Within r2SCAN meta-GGA, LiScO2 in I4_1/amd (at 300 K) is found to have a lattice thermal conductivity within one 100 nm grain (a) of 4.0 W/(m K), a lattice thermal conductivity within one 100 nm grain (b) of 4.0 W/(m K) and a lattice thermal conductivity within one 100 nm grain (c) of 3.6 W/(m K).

Within r2SCAN meta-GGA, Ag2CdSiS4 in I-42m (at 300 K) is found to have a lattice thermal conductivity within one 100 nm grain (a) of 0.61 W/(m K), a lattice thermal conductivity within one 100 nm grain (b) of 0.61 W/(m K) and a lattice thermal conductivity within one 100 nm grain (c) of 0.41 W/(m K).

CoGeF6 in R-3 (at 300 K) was studied in r²SCAN+U, where its lattice thermal conductivity within one 100 nm grain (a) equals 4.4 W/(m K), its lattice thermal conductivity within one 100 nm grain (b) equals 4.4 W/(m K) and its lattice thermal conductivity within one 100 nm grain (c) equals 5.7 W/(m K).

La6Al2GeS14 in P3 (at 300 K) was studied in r2SCAN meta-GGA, where its lattice thermal conductivity within one 100 nm grain (a) equals 1.0 W/(m K), its lattice thermal conductivity within one 100 nm grain (b) equals 1.0 W/(m K) and its lattice thermal conductivity within one 100 nm grain (c) equals 1.1 W/(m K).